DFT results

MnFe₁₄Ga (Cmmm) | r²SCAN | average Mn Bader charge 0.27 e | average Fe Bader charge -0.01 e | average Ga Bader charge -0.14 e
LaB₆(111) [Pm3̄m]/La₂O₃(0001) [P3̄m1] | r2SCAN+rVV10 | d_min (film–substrate) 1.51 Å | potential step due to the interface dipole 1.04 eV